DFT results

| Compound | Symmetry | Theory | Result |
|---|---|---|---|
| Zr₆TiBi₂ | #189 | r2SCAN | mean Zr Bader volume 19.9 Å^3; mean Ti Bader volume 22.0 Å^3; mean Bi Bader volume 33.6 Å^3 |
| CsAgF₂ | #63 | r2SCAN | Ag–F nearest-neighbor distance 2.28 Å; Cs–F nearest-neighbor distance 3.01 Å |